DFT results

According to DFT-r2SCAN, orthorhombic lanthanum yttrium oxide has a density of 6.00 g/cm³, an energy above competing phases of 16 meV/atom and a cohesive energy of 7.08 eV/atom.
According to DFT-r2SCAN, KTlAgF6 (space group C2) has a mean electron mass of 31.00 m_e.
According to PBE0, Al$_2$GeMgN$_4$ (space group I-42m) has a calculated band gap of 5.46 eV.
At the DD-r2SCANH with spin-orbit coupling level, F$_{21}$H$_{24}$N$_6$RhZn$_6$ (space group R-3) shows a calculated band gap of 7.57 eV.
At the HSE06+D3(BJ) level, C$_{10}$H$_6$Ga$_2$F$_4$N$_4$ (space group C2/m) (remark: doubtful) shows a hole mass (harmonic mean over directions) of 4.929 m_e.
At the HSE06 with spin–orbit coupling level, p-type carriers in CaLaNS (space group R3m) shows a Seebeck coefficient at 300 K (doping 1e+18 per cm³) of 738 μV/K, a Seebeck coefficient at 300 K (doping 1e+19 per cm³) of 540 μV/K, a Seebeck coefficient at 300 K (doping 1e+20 per cm³) of 344 μV/K and a Seebeck coefficient at 300 K (doping 1e+21 per cm³) of 162 μV/K.
At the DFT-r2SCAN level, LaRhPd2Al4 (space group R-3m) shows a colour CIELAB (L*) of 76, a colour CIELAB (a*) of -1, a colour CIELAB (b*) of 9 and a colour CIELAB (C*) of 9.
At the r2SCAN+rVV10 level, the (001) surface plane of BP$_2$Rb$_3$ (space group C2/c) (terminated by Rb over P, from the bulk band edges) shows a surface electron affinity of 0.28 eV.
At the DFT-r2SCAN level, CuSnSr (space group P-6m2) shows a calculated band gap of 0.00 eV.
At the DFT-r2SCAN level, VNi9Ga2 (space group P4/mmm) shows an interband ε2 (3 eV) of 13 and an interband ε2 (5 eV) of 6.5.
According to r2SCAN+rVV10, a film of P-4m2 Si$_3$Ge(112) [diamond structure (110)] on F-43m ZnS(110) has a work of separation of 2.00 J/m² and a shortest distance across of 2.25 Å.
At the r2SCAN+rVV10 level, La$_2$NSb (space group P4/nmm) shows an energy of formation of -1.61 eV/atom.